Calculated properties

MgBr2·6H2O (space group C2/m) was studied in r2SCAN+rVV10, where its volume per atom equals 10.6 Å³/atom. ordered InAs0.5P0.5 (space group I-42d) was studied in r2SCAN+SOC (remark: The undoped crystal's own electrons and holes change the coefficient by 10 μV/K or more up to 10¹⁸ per cm³ at 600 K and up to 10¹⁹ at 900 K, and the second set's often at heavier doping and lower temperature too. Those values hang on the gap, and on giving electrons and holes the same relaxation time. r2SCAN usually makes a gap too narrow. HSE06 gives these bands a gap of 0.88 eV), where its relaxation-time-normalized electrical conductivity of the undoped crystal at 300 K equals 2.7e-05 ×10¹⁸ per Ω m s, its relaxation-time-normalized electrical conductivity of the undoped crystal at 600 K equals 0.016 ×10¹⁸ per Ω m s and its relaxation-time-normalized electrical conductivity of the undoped crystal at 900 K equals 0.17 ×10¹⁸ per Ω m s. Mo1 Nb1 P3 V1 (space group R3) (-1.6% biaxial strain parallel to (0001)) was studied in SevenNet-0 (machine-learned potential), where its strain energy E_s equals 4.409 meV atom⁻¹ and its average in-plane stress (tensile positive) equals -3.071 GPa. Fe2 N1 P1 Sr1 (space group Cmcm) was studied in DFT (r2SCAN), where its shear modulus equals 81.1 GPa, its elastic modulus equals 195 GPa, its Poisson ratio equals 0.20, its crystallographic density D_x equals 5.60 g/cm3, its bulk modulus −V(∂P/∂V) equals 107 GPa and its elastic anisotropy (universal index) equals 0.31. CuPd(110) bonded to orthorhombic perovskite-structured SrHfO3(001) was studied in r2SCAN+rVV10, where its equilibrium interfacial distance d_0 equals 1.99 Å. Ba4 La1 Se5 (space group I4/mmm) was studied in r2SCAN+rVV10, where its volume per atom equals 34.1 Å³/atom. Within r2SCAN+rVV10, P4_2/nmc HfO2(100) with a P2/c YTaO4(001) overlayer is found to have a work of separation (WoS) of 1.67 J/m2, a closest atomic contact across the interface of 2.13 Å and a dipole potential step across the interface of 0.614 eV. Cl6 Na3 Tm1 (space group R-3) was studied in r2SCAN+rVV10 shifted to the HSE06 gap (remark: 4f levels left out), where its photon energy hν at the 1 per micron onset of direct absorption equals 7.00 eV, its calculated offset of the absorption onset above the band gap equals 0.00 eV, its photon energy hν at the 10 per micron onset of direct absorption equals 7.04 eV, its direct contribution to the absorption coefficient at 589 nm equals 0.00 per μm and its photovoltaic efficiency limit of a 0.5 μm film from direct optical transitions equals 0.0 %. Within DFT (r2SCAN), Ge1 Rh2 Ti1 (space group I4/mmm) is found to have a shear modulus of 78.6 GPa, an elastic modulus of 211 GPa, a Poisson ratio of 0.34, a crystallographic density D_x of 9.62 g/cm3, a bulk modulus −V(∂P/∂V) of 222 GPa and an elastic anisotropy (universal index) of 1.2. Within DFT (r2SCAN), Y3ONS2 (space group C2/m) (at 300 K) is found to have a κ_L,a of 6.6 W/(m K), a κ_ph ∥ b of 11 W/(m K) and a c-axis phonon thermal conductivity k_ph of 5.2 W/(m K). P2 S3 Se3 Sn1 (space group R3) was studied in r2SCAN+rVV10 and r2SCAN, where its Fröhlich coupling constant α for electrons equals 0.592, its E_b (electron polaron) equals 15 meV, its effective mass of the electron polaron equals 0.34 m_0, its hole Fröhlich coupling constant equals 1.01, its binding energy of the hole polaron equals 25 meV and its h⁺ polaron eff. mass equals 1.0 m_0. Within DD-RSH-CAM, a chlorine-for-bromine substitution in C2NH8Br (space group P2_1/m) (1 out of 4) is found to have a calculated largest gap near E_F of 8.385 eV and a calculated energy gap between occupied and unoccupied states of 8.385 eV. Within DFT (r2SCAN), B2 Ca2 In1 Rh5 (space group P4/mbm) is found to have an imaginary part of the interband dielectric function at 3 eV of 11 and an imaginary part of the interband dielectric function at 5 eV of 7.4. Mo2 Pd1 Ti3 (space group P4/mmm) was studied in DFT (r2SCAN), where its shortest Ti–Mo distance equals 2.68 Å and its shortest Ti–Pd distance equals 2.77 Å. Within DFT (r2SCAN), YAlB4 (space group Cmmm) is found to have a principal component of the electric field gradient at the yttrium site of -1.07 ×10²¹ V/m², an asymmetry parameter η of the Y EFG tensor of 0.38, a principal component of the electric field gradient at the aluminum site of 0.83 ×10²¹ V/m², an asymmetry parameter η of the Al EFG tensor of 0.08, a magnitude of the Al quadrupole coupling constant of 2.96 MHz and a position of the highest-frequency peak in the aluminum NQR spectrum of 0.886 MHz. Within DFT (r2SCAN), In1 Ni2 Te1 (space group Pbcm) is found to have a reflectivity for light of wavelength 450 nm of 49 %, a reflectivity for light of wavelength 550 nm of 55 %, a reflectivity for light of wavelength 633 nm of 55 % and a reflectivity for light of wavelength 650 nm of 56 %.